When InAlSe2 (space group I4/mcm) (at 300 K) is calculated with r2SCAN+rVV10, the median group velocity of heat-carrying phonons along the direction of highest thermal conductivity is 2.3 km s⁻¹ and the median lifetime of heat-carrying phonons along the direction of highest thermal conductivity is 3.5 ps.
When Cu2HgIn2S5 (space group Cm) (at 300 K) is calculated with r²SCAN, the median group speed of heat-carrying modes in the direction of poorest heat conduction is 1.6 km s⁻¹ and the median phonon lifetime (heat-carrying modes, minimum-κ direction) is 23 ps.
When K3VO(CO3)(O2)2 (space group Cm) (at 300 K) is calculated with r²SCAN, the median group velocity of heat-carrying phonons is 2.3 km s⁻¹.
We ran r2SCAN+rVV10 on Bi2Te3 (space group R3m) (at 600 K) and found that its median group speed of heat-carrying modes in the direction of poorest heat conduction is 0.89 km s⁻¹ and its median phonon lifetime (heat-carrying modes, minimum-κ direction) is 52 ps.
When VCl3 (space group P-1) (at 600 K) is calculated with r2SCAN+U+rVV10, the median group speed of heat-carrying modes in the direction of poorest heat conduction is 1.5 km s⁻¹ and the median phonon lifetime (heat-carrying modes, minimum-κ direction) is 6.6 ps.
When Ag2TeO4 (space group C2/m) (at 300 K) is calculated with r²SCAN, the median group speed of heat-carrying modes in the direction of poorest heat conduction is 1.4 km s⁻¹ and the median phonon lifetime (heat-carrying modes, minimum-κ direction) is 5.8 ps.
When RbCr5S8 (space group C2/m) (at 600 K) is calculated with r²SCAN, the median group speed of heat-carrying modes in the direction of poorest heat conduction is 1.7 km s⁻¹ and the median phonon lifetime (heat-carrying modes, minimum-κ direction) is 7.3 ps.
When BaAu2SnSeS3 (space group P1) (at 300 K) is calculated with r2SCAN+rVV10, the median group velocity of heat-carrying phonons along the direction of highest thermal conductivity is 0.97 km s⁻¹ and the median lifetime of heat-carrying phonons along the direction of highest thermal conductivity is 10 ps.